| Formula | Space group | Functional | Result |
|---|---|---|---|
| In5MnPt6 | Immm | r2SCAN | cell volume 414.7 Å³; number of formula units Z 2; volume per atom 17.28 Å³ |
| ScInF₆ | R3̄, rhombohedral | r²SCAN0 | cell volume (hexagonal axes, 24 atoms) 384.2 Å³ |
| C₅H₁₈CeClO₁₀ | P1̄, triclinic | r²SCAN+rVV10 | cell volume (70 atoms) 624.4 Å³ |
| HfFeSi₃ | P6₃/mmc, hexagonal | r2SCAN | conventional cell volume (10 atoms) 142.5 Å³ |
| Gd(NH₂)F₂ | P2₁/m, monoclinic | r²SCAN+rVV10 | volume of the unit cell 119.2 Å³; number of formula units Z 2 |
| 2H-tin(IV) sulfide | P3̄m1, trigonal | r²SCAN+D3(BJ) | unit cell volume (3 atoms) 68.91 Å³ |
| Tb8Gd4Co5Bi | Immm | PBE+U | conventional cell volume (Z = 2) 907.9 Å³; volume per atom 25.22 Å³ |
| alpha-cristobalite GeO2 | P41212 | LDA | cell volume 165.2 Å³; number of atoms in the cell 12 |
| Pd3Hg | I4/mmm | PET-OMAD-S (machine-learned potential) | cell volume V (Z = 2) 125.2 Å³; volume per atom 15.66 Å³ |
| indium(III) nitride | P6̄m2, hexagonal | PBE | volume of the conventional unit cell 27.16 Å³; number of formula units Z 1 |
| ZrCoBC | P4/nmm | r2SCAN | cell volume (Z = 2) 84.32 Å³; volume per atom 10.54 Å³ |
| CsCaAlF6 | F-43m | HSE06 | conventional cell volume 578.2 Å³; number of formula units Z 4; volume per atom 16.06 Å³ |